Computed values

According to r2SCAN meta-GGA, Y3ScZn2 (space group P4/mmm) has an energy above the ground-state hull of 46 meV per atom, a cohesion energy of 3.45 eV/atom, a density of states at the Fermi level of 0.83 per eV per atom, an unrenormalized Sommerfeld coefficient γ0 of 11.70 mJ/(mol K²) and a crystal density of 4.89 g/cc.